Computed values

HfZrNiP (space group P2_1/m, No. 11); r²SCAN; imaginary part of the interband dielectric function at 3 eV 13; imaginary part of the interband dielectric function at 5 eV 11
Sr3MgIn2 (space group P4/mmm, No. 123); r²SCAN; imaginary part of the interband dielectric function at 3 eV 5.3; imaginary part of the interband dielectric function at 5 eV 3.0
La2Au3Zn6 (space group P-62m); r²SCAN; imaginary part of the interband dielectric function at 3 eV 11; imaginary part of the interband dielectric function at 5 eV 5.6
SrMgPt (space group P-62m, No. 189); r²SCAN; imaginary part of the interband dielectric function at 0.5 eV 24; imaginary part of the interband dielectric function at 0.75 eV 45; imaginary part of the interband dielectric function at 1 eV 32; imaginary part of the interband dielectric function at 1.25 eV 28; imaginary part of the interband dielectric function at 1.5 eV 29; imaginary part of the interband dielectric function at 2 eV 14
Ba3Zn4Ga4 (space group Immm, No. 71); r²SCAN; imaginary part of the interband dielectric function at 0.5 eV 59; imaginary part of the interband dielectric function at 0.75 eV 34; imaginary part of the interband dielectric function at 1 eV 25; imaginary part of the interband dielectric function at 1.25 eV 23; imaginary part of the interband dielectric function at 1.5 eV 22; imaginary part of the interband dielectric function at 2 eV 12
Y2Cu15Al2 (space group R-3m, No. 166); r²SCAN; imaginary part of the interband dielectric function at 0.5 eV 164; imaginary part of the interband dielectric function at 0.75 eV 76; imaginary part of the interband dielectric function at 1 eV 36; imaginary part of the interband dielectric function at 1.25 eV 21; imaginary part of the interband dielectric function at 1.5 eV 14; imaginary part of the interband dielectric function at 2 eV 11
LaCoRuB2 (space group I-4m2); r²SCAN; imaginary part of the interband dielectric function at 0.5 eV 52; imaginary part of the interband dielectric function at 0.75 eV 26; imaginary part of the interband dielectric function at 1 eV 19; imaginary part of the interband dielectric function at 1.25 eV 15; imaginary part of the interband dielectric function at 1.5 eV 15; imaginary part of the interband dielectric function at 2 eV 17
La2MgIr3Al4 (space group P-4m2, No. 115); r²SCAN; imaginary part of the interband dielectric function at 3 eV 13; imaginary part of the interband dielectric function at 5 eV 7.4
CaAu5Zn2 (space group Immm); r²SCAN; imaginary part of the interband dielectric function at 0.5 eV 93; imaginary part of the interband dielectric function at 0.75 eV 53; imaginary part of the interband dielectric function at 1 eV 42; imaginary part of the interband dielectric function at 1.25 eV 38; imaginary part of the interband dielectric function at 1.5 eV 22; imaginary part of the interband dielectric function at 2 eV 13
HoCr2Si2 (space group I4/mmm, No. 139); r²SCAN; imaginary part of the interband dielectric function at 3 eV 18; imaginary part of the interband dielectric function at 5 eV 7.3
Pa7Tl (space group Fm-3m, No. 225); r²SCAN; imaginary part of the interband dielectric function at 0.5 eV 210; imaginary part of the interband dielectric function at 0.75 eV 78; imaginary part of the interband dielectric function at 1 eV 52; imaginary part of the interband dielectric function at 1.25 eV 47; imaginary part of the interband dielectric function at 1.5 eV 44; imaginary part of the interband dielectric function at 2 eV 35
Co2CrGa Heusler alloy; r²SCAN; imaginary part of the interband dielectric function at 0.5 eV 75; imaginary part of the interband dielectric function at 0.75 eV 40; imaginary part of the interband dielectric function at 1 eV 23; imaginary part of the interband dielectric function at 1.25 eV 16; imaginary part of the interband dielectric function at 1.5 eV 18; imaginary part of the interband dielectric function at 2 eV 26
TcRu (space group P-6m2, No. 187); r²SCAN; imaginary part of the interband dielectric function at 0.5 eV 79; imaginary part of the interband dielectric function at 0.75 eV 44; imaginary part of the interband dielectric function at 1 eV 33; imaginary part of the interband dielectric function at 1.25 eV 36; imaginary part of the interband dielectric function at 1.5 eV 33; imaginary part of the interband dielectric function at 2 eV 49
Sr2MgPt4Ga3 (space group P-4m2, No. 115); r²SCAN; imaginary part of the interband dielectric function at 3 eV 7.7; imaginary part of the interband dielectric function at 5 eV 5.3
Ta3InB2 (space group P6_3/mmc, No. 194); r²SCAN; imaginary part of the interband dielectric function at 0.5 eV 47; imaginary part of the interband dielectric function at 0.75 eV 32; imaginary part of the interband dielectric function at 1 eV 24; imaginary part of the interband dielectric function at 1.25 eV 19; imaginary part of the interband dielectric function at 1.5 eV 24; imaginary part of the interband dielectric function at 2 eV 20
LaAl3Ge2 (space group P6_3/mmc, No. 194); r²SCAN; imaginary part of the interband dielectric function at 0.5 eV 169; imaginary part of the interband dielectric function at 0.75 eV 86; imaginary part of the interband dielectric function at 1 eV 54; imaginary part of the interband dielectric function at 1.25 eV 45; imaginary part of the interband dielectric function at 1.5 eV 30; imaginary part of the interband dielectric function at 2 eV 18